First-principles data

With DFT (r2SCAN), we obtain for Al7Ba2Pd [P-4m2] an absorption cross section per unit volume of a small sphere in water from 400 to 700 nm of 14 μm²/μm³ and an absorption cross section per unit volume of a small sphere in water from 700 to 1350 nm of 5.6 μm²/μm³. With HSE06 + SOC, we obtain for n-type conduction in Al2SSe3Zn [P1] a maximum PF/τ at 300 K of 7.7 ×10¹⁰ W/(m K² s), a maximum PF/τ at 600 K of 28 ×10¹⁰ W/(m K² s) and a maximum PF/τ at 900 K of 55 ×10¹⁰ W/(m K² s). With r2SCAN+U+rVV10, we obtain for Br6HgMnNa2 [R3] an E_form of -1.21 eV atom⁻¹. With DFT (r2SCAN), we obtain for Co2PtSi4 [R-3m] (remark: metallic, and in good metals electrons carry most of the heat) a bulk modulus divided by modulus of rigidity of 2.59, a compressional wave velocity of 6.21 km/s, a transverse speed of sound of 3.13 km/s, a Debye velocity of 3.51 km/s, a Debye temperature of 441 K and an amorphous limit of the lattice thermal conductivity of 1.2 W m⁻¹ K⁻¹. Calculations on Mg5Pd2Au [Pbam] with DFT (r2SCAN) yield an interband imaginary permittivity ε″ at 3 eV of 5.9 and an interband imaginary permittivity ε″ at 5 eV of 2.8. Calculations on interstitial H in ScWN3 [P21/m] with DD-RSH-CAM (remark: further charges may be stable) yield an E(-1/+1) - E_VBM of 2.84 eV and an E_CBM - E(-1/+1) of 0.06 eV. With r2SCAN+rVV10 with HSE06 band edges, we obtain for substitutional Eu on the In site in WZ InP an E(-1/0) - E_VBM of 0.75 eV and an E_CBM - E(-1/0) of 0.73 eV. With r2SCAN with HSE06 band edges, we obtain for a missing Si atom in Cd3O5Si [P4/nmm] (remark: further charges may be stable) a full width at half maximum of the emission band at 300 K for hole capture at charge +1 of 0.62 eV.